Calculated properties

r2SCAN with HSE06 band edges run on orthorhombic antiperovskite Ca3SiO in #62, chlorine-on-oxygen substitution, defect formation energy minimized over growth conditions (remark: further charges may be stable) finished: formation energy with Fermi level at valence band top (charge 0) = 2.33 eV
r2SCAN with HSE06 band edges run on K4SnO4 in P-1, Al on Sn's site, in the growth that favours it most finished: formation energy with Fermi level at valence band top (charge -1) = 2.76 eV
r2SCAN with HSE06 band edges run on Ag4P2S7 in #15, sulfur self-interstitial, defect formation energy minimized over growth conditions finished: formation energy with Fermi level at valence band top (charge +2) = 1.37 eV, formation energy with Fermi level at valence band top (charge +1) = 0.51 eV, formation energy with Fermi level at valence band top (charge 0) = 1.02 eV, formation energy with Fermi level at valence band top (charge -1) = 3.21 eV, formation energy with Fermi level at valence band top (charge -2) = 4.98 eV
r2SCAN with HSE06 band edges run on CsNO2 in #152, carbon-on-oxygen substitution, assuming phase equilibrium with the bulk decomposition products (remark: further charges may be stable) finished: formation energy with Fermi level at valence band top (charge 0) = 6.44 eV
r2SCAN with HSE06 band edges run on Na2Te2O5 in #15, praseodymium-on-sodium substitution, 8f site at (0.17, 0.01, 0.71), most favorable growth conditions for the defect (remark: further charges may be stable) finished: formation energy with Fermi level at valence band top (charge +2) = -2.20 eV, formation energy with Fermi level at valence band top (charge +1) = 0.54 eV, formation energy with Fermi level at valence band top (charge 0) = 2.91 eV
r2SCAN+rVV10 with HSE06 band edges run on BaLaAgSe2S in #63, nitrogen-on-selenium substitution, defect formation energy minimized over growth conditions (remark: further charges may be stable) finished: formation energy with Fermi level at valence band top (charge +1) = 4.25 eV, formation energy with Fermi level at valence band top (charge 0) = 3.95 eV, formation energy with Fermi level at valence band top (charge -1) = 4.65 eV
r2SCAN+rVV10 with HSE06 band edges run on Sr2GaSiP in P21/m, C on P's site, in the growth that favours it most finished: formation energy with Fermi level at valence band top (charge 0) = 2.04 eV, formation energy with Fermi level at valence band top (charge -1) = 2.32 eV
r2SCAN+rVV10 with HSE06 band edges run on In2Se2S in #109, selenium vacancy, defect formation energy minimized over growth conditions finished: formation energy with Fermi level at valence band top (charge +2) = -0.12 eV, formation energy with Fermi level at valence band top (charge +1) = 1.02 eV, formation energy with Fermi level at valence band top (charge 0) = 1.27 eV, formation energy with Fermi level at valence band top (charge -1) = 3.26 eV, formation energy with Fermi level at valence band top (charge -2) = 5.34 eV
r2SCAN with HSE06 band edges run on ordered BeTe0.75Se0.25 in #115, tellurium-on-selenium antisite defect, defect formation energy minimized over growth conditions (remark: Its formation energy is below zero at every Fermi level, so either the crystal takes up this defect in bulk, or a competing phase that would limit it isn't listed) finished: formation energy with Fermi level at valence band top (charge 0) = -0.16 eV
r2SCAN with HSE06 band edges run on HfZr3O8 in P1, Cl on O's site, site 1a at 0.34 0.36 0.4, in the growth that favours it most finished: formation energy with Fermi level at valence band top (charge +1) = -1.78 eV, formation energy with Fermi level at valence band top (charge 0) = 2.98 eV
r2SCAN with HSE06 band edges run on α-PbO2-type SnO2 in #60, lithium in an interstitial position, defect formation energy minimized over growth conditions finished: formation energy with Fermi level at valence band top (charge +1) = -2.83 eV, formation energy with Fermi level at valence band top (charge 0) = 0.28 eV
r2SCAN with HSE06 band edges run on AgCu2PS4 in #31, magnesium-on-copper substitution, defect formation energy minimized over growth conditions (remark: further charges may be stable) finished: formation energy with Fermi level at valence band top (charge +1) = 0.07 eV, formation energy with Fermi level at valence band top (charge 0) = 2.08 eV, formation energy with Fermi level at valence band top (charge -1) = 4.03 eV
r2SCAN+rVV10 with HSE06 band edges run on Ge2As2Te5 in #164, arsenic vacancy, defect formation energy minimized over growth conditions finished: formation energy with Fermi level at valence band top (charge +1) = 0.40 eV, formation energy with Fermi level at valence band top (charge 0) = 0.00 eV, formation energy with Fermi level at valence band top (charge -1) = 0.00 eV, formation energy with Fermi level at valence band top (charge -2) = 0.01 eV, formation energy with Fermi level at valence band top (charge -3) = 0.01 eV
r2SCAN with HSE06 band edges run on YCuTeS in #14, copper vacancy, defect formation energy minimized over growth conditions finished: formation energy with Fermi level at valence band top (charge 0) = 0.64 eV, formation energy with Fermi level at valence band top (charge -1) = 0.65 eV
r2SCAN with HSE06 band edges run on Pr5Si2O8(SeO3)3F in #2, hydrogen in an interstitial position, defect formation energy minimized over growth conditions finished: formation energy with Fermi level at valence band top (charge +1) = -1.62 eV, formation energy with Fermi level at valence band top (charge 0) = 1.93 eV, formation energy with Fermi level at valence band top (charge -1) = 5.52 eV
r2SCAN with HSE06 band edges run on Mg3V2O8 in #166, magnesium vacancy, defect formation energy minimized over growth conditions (remark: further charges may be stable) finished: formation energy with Fermi level at valence band top (charge +2) = 3.09 eV, formation energy with Fermi level at valence band top (charge 0) = 4.65 eV, formation energy with Fermi level at valence band top (charge -1) = 5.92 eV, formation energy with Fermi level at valence band top (charge -2) = 7.28 eV
r2SCAN+rVV10 with HSE06 band edges run on La2CuGaSe5 in #36, magnesium-on-copper substitution, defect formation energy minimized over growth conditions (remark: further charges may be stable) finished: formation energy with Fermi level at valence band top (charge +1) = -0.97 eV, formation energy with Fermi level at valence band top (charge 0) = 0.42 eV
r2SCAN+rVV10 with HSE06 band edges run on K3BAs2 in #15, potassium vacancy, 4e site, x = 0, y = 0.15, z = 0.25, in the growth limit that most favours the defect (remark: further charges may be stable) finished: formation energy with Fermi level at valence band top (charge 0) = 1.91 eV, formation energy with Fermi level at valence band top (charge -1) = 1.98 eV
r2SCAN+rVV10 with HSE06 band edges run on ordered CdTe0.75S0.25 in #25, tellurium self-interstitial, defect formation energy minimized over growth conditions finished: formation energy with Fermi level at valence band top (charge +3) = 2.05 eV, formation energy with Fermi level at valence band top (charge +2) = 1.49 eV, formation energy with Fermi level at valence band top (charge +1) = 1.36 eV
r2SCAN with HSE06 band edges run on cubic ZrOS, sulfur vacancy, defect formation energy minimized over growth conditions (remark: further charges may be stable) finished: formation energy with Fermi level at valence band top (charge +2) = -2.57 eV, formation energy with Fermi level at valence band top (charge +1) = -0.42 eV, formation energy with Fermi level at valence band top (charge 0) = 2.14 eV
r2SCAN+rVV10 with HSE06 band edges run on 2H-WS2, fluorine-on-sulfur substitution, defect formation energy minimized over growth conditions finished: formation energy with Fermi level at valence band top (charge +1) = 1.08 eV, formation energy with Fermi level at valence band top (charge 0) = 1.84 eV, formation energy with Fermi level at valence band top (charge -1) = 3.16 eV
r2SCAN+rVV10 with HSE06 band edges run on CsNb4Br11 in #51, bromine vacancy, Wyckoff 2f, x = 0.25, y = 0.5, z = 0.58, most favourable chemical potentials for this defect (remark: further charges may be stable) finished: formation energy with Fermi level at valence band top (charge +1) = 1.08 eV
r2SCAN with HSE06 band edges run on RbTmP4O12 in #14, chlorine-on-oxygen substitution, 4e site, x = 0.16, y = 0.71, z = 0.1, in the growth limit that most favours the defect finished: formation energy with Fermi level at valence band top (charge +1) = -2.17 eV, formation energy with Fermi level at valence band top (charge 0) = 2.41 eV, formation energy with Fermi level at valence band top (charge -1) = 6.46 eV
r2SCAN with HSE06 band edges run on Li3NbO4 in #217, magnesium-on-lithium substitution, defect formation energy minimized over growth conditions (remark: further charges may be stable) finished: formation energy with Fermi level at valence band top (charge +1) = -3.76 eV, formation energy with Fermi level at valence band top (charge 0) = 0.56 eV
r2SCAN+rVV10 with HSE06 band edges run on SrLaAgSe2S in #63, nitrogen-on-sulfur substitution, defect formation energy minimized over growth conditions (remark: further charges may be stable) finished: formation energy with Fermi level at valence band top (charge 0) = 4.37 eV, formation energy with Fermi level at valence band top (charge -1) = 4.73 eV
r2SCAN with HSE06 band edges run on BaSb2B2O7 in #155, silicon-on-boron substitution, defect formation energy minimized over growth conditions finished: formation energy with Fermi level at valence band top (charge +1) = -1.59 eV
r2SCAN+rVV10 with HSE06 band edges run on α-V2O5 in #59, chlorine-on-oxygen substitution, 4e site, x = 0.25, y = 0.1, z = 0.49, in the growth limit that most favours the defect (remark: further charges may be stable) finished: formation energy with Fermi level at valence band top (charge 0) = 1.77 eV
r2SCAN+rVV10 with HSE06 band edges run on InS in #160, fluorine-on-sulfur substitution, 3a site (0, 0, 0.29), most favorable growth conditions for the defect (remark: further charges may be stable) finished: formation energy with Fermi level at valence band top (charge +1) = 0.06 eV, formation energy with Fermi level at valence band top (charge 0) = 1.37 eV, formation energy with Fermi level at valence band top (charge -1) = 2.48 eV
r2SCAN with HSE06 band edges run on Y2(CN2)3 in C2/m, interstitial Y, in equilibrium with the phases into which the crystal would decompose finished: formation energy with Fermi level at valence band top (charge +3) = -1.61 eV, formation energy with Fermi level at valence band top (charge +2) = 0.06 eV, formation energy with Fermi level at valence band top (charge +1) = 2.88 eV
r2SCAN+rVV10 with HSE06 band edges run on C20H10F2N2O2 in #2, sulfur-on-fluorine substitution, assuming phase equilibrium with the bulk decomposition products finished: formation energy with Fermi level at valence band top (charge -1) = 2.35 eV
r2SCAN with HSE06 band edges run on xenotime YPO4 in #141, oxygen self-interstitial, defect formation energy minimized over growth conditions finished: formation energy with Fermi level at valence band top (charge +1) = 2.48 eV, formation energy with Fermi level at valence band top (charge 0) = 3.55 eV, formation energy with Fermi level at valence band top (charge -1) = 7.29 eV, formation energy with Fermi level at valence band top (charge -2) = 12.01 eV
r2SCAN+rVV10 with HSE06 band edges run on Ba2MgBiSb in #36, bismuth vacancy, defect formation energy minimized over growth conditions finished: formation energy with Fermi level at valence band top (charge +3) = 0.72 eV, formation energy with Fermi level at valence band top (charge +2) = 0.16 eV, formation energy with Fermi level at valence band top (charge +1) = 0.43 eV, formation energy with Fermi level at valence band top (charge 0) = 1.34 eV, formation energy with Fermi level at valence band top (charge -1) = 2.83 eV